Computed values

With r2SCAN meta-GGA, we obtain for monoclinic cadmium manganese sulfide (Cd₂MnS₃) [Cm, no. 8] a m_h* (∥ a) of 1.7 m₀, a hole effective mass m_h* normal to the (001) plane of 1.8 m₀ and a hole effective mass along the b axis of 9.7 m₀.
Calculations on triclinic Li₂WSi₂O₇ [P-1, no. 2] with r²SCAN+U yield a m_h* (∥ a) of 1.6 m₀ and a m_h* (4° from b) of 27 m₀.
Calculations on C27H20Br2O3 [P1] with r²SCAN+rVV10 yield a hole effective mass at 14° from [110] of 9.2 m₀ and a hole effective mass at 16° from [1−10] of 12 m₀.
Calculations on CsSrBr2Cl [P4/mbm] with r²SCAN+rVV10 yield a valence-band hole effective mass within the ab plane of 4.0 m₀ and a m*_h,∥c of 4.2 m₀.
Calculations on orthorhombic copper magnesium platinum oxide (CuMgPtO₄) [Imma, no. 74] with r2SCAN meta-GGA yield a m*_h,∥c of 3.2 m₀, a m_h* (∥ a) of 4.5 m₀ and a hole effective mass along the b axis of 11 m₀.
With r2SCAN meta-GGA, we obtain for orthorhombic La₂NBr₂F [Ibam, no. 72] a m*_h,∥c of 0.96 m₀, a hole effective mass along the b axis of 8.1 m₀ and a m_h* (∥ a) of 23 m₀.
Calculations on monoclinic Ca₄GeN₄ [P2₁/c, no. 14] with r2SCAN meta-GGA yield a hole effective mass along the b axis of 3.4 m₀, a m_h* (8° from c) of 3.6 m₀ and an effective mass of holes at 8° to the bc-plane normal of 8.0 m₀.
With r²SCAN+rVV10, we obtain for orthorhombic K₂NaOCl [Amm2, no. 38] a hole effective mass along the b axis of 1.4 m₀ and a m*_h,∥c of 1.4 m₀.
Calculations on monoclinic SrCoPoO₅ [C2/c, no. 15] with r²SCAN+U yield an effective mass of holes at 4° to the bc-plane normal of 13 m₀ and a hole effective mass along the b axis of 20 m₀.
Calculations on Rb2AgBr3Cl [Amm2] with r²SCAN+rVV10 yield a hole effective mass along the b axis of 1.3 m₀ and a m*_h,∥c of 2.4 m₀.
Calculations on monoclinic KNO [C2/m, no. 12] with r2SCAN meta-GGA yield a m*_h,∥c of 1.8 m₀, a hole effective mass along the b axis of 4.3 m₀ and a m_h* normal to the bc plane of 8.4 m₀.
Calculations on Cu2MgMn4(PO4)6 [P1] with r²SCAN+U yield a hole effective mass at 16° from [011] of 3.4 m₀, a hole effective mass at 21° from [01−1] of 14 m₀ and an effective mass of holes at 17° to the bc-plane normal of 26 m₀.
Calculations on tetragonal RbTl(HF₂)₂ [I422, no. 97] with r2SCAN meta-GGA yield a valence-band hole effective mass within the ab plane of 1.6 m₀ and a m*_h,∥c of 0.76 m₀.
With r²SCAN+rVV10, we obtain for TlAg2InCl6 [R3] a valence-band hole effective mass within the ab plane of 2.1 m₀ and a m*_h,∥c of 1.5 m₀.
Calculations on rhombohedral nickel technetium fluoride (NiTcF₆) [R-3, no. 148] with r²SCAN+U yield a valence-band hole effective mass within the ab plane of 12 m₀ and a m*_h,∥c of 8.4 m₀.
Calculations on monoclinic NaGeTaO₅ [C2/c, no. 15] with r2SCAN meta-GGA yield a hole mass 14° off the ab-plane normal of 3.1 m₀, a hole eff. mass (14° from a) of 8.1 m₀ and a hole effective mass along the b axis of 8.3 m₀.
Calculations on orthorhombic CuHgSBr [Pmma, no. 51] with r²SCAN+rVV10 yield a hole effective mass along the b axis of 0.41 m₀, a m_h* (∥ a) of 5.1 m₀ and a m*_h,∥c of 12 m₀.
With r2SCAN meta-GGA, we obtain for Rb2TlPaF8 [I-4m2] a valence-band hole effective mass within the ab plane of 2.8 m₀.
With r²SCAN+rVV10, we obtain for tetragonal francium chromium telluride (Fr₄CrTe₄) [I-42m, no. 121] a valence-band hole effective mass within the ab plane of 8.5 m₀ and a m*_h,∥c of 5.1 m₀.
With r²SCAN+rVV10, we obtain for rhombohedral yttrium indium sulfide (YInS₂) [R3m, no. 160] a valence-band hole effective mass within the ab plane of 0.60 m₀ and a m*_h,∥c of 0.19 m₀.
Calculations on K4AtO5 [I4] with r2SCAN meta-GGA yield a valence-band hole effective mass within the ab plane of 13 m₀.
With r²SCAN+rVV10, we obtain for rhombohedral sodium thallium lanthanum bromide (Na₂TlLaBr₆) [R3, no. 146] a valence-band hole effective mass within the ab plane of 3.0 m₀ and a m*_h,∥c of 14 m₀.
With r²SCAN+rVV10, we obtain for LaCuMgTe3 [P21/m] a hole effective mass along the b axis of 0.27 m₀, an effective mass of holes at 2° to the bc-plane normal of 1.8 m₀ and a m_h* (2° from c) of 5.1 m₀.
Calculations on C22H22N4NiO4 [P-1] with r²SCAN+rVV10 yield a hole effective mass at 21° from [11−1] of 18 m₀ and a hole effective mass at 12° from [111] of 19 m₀.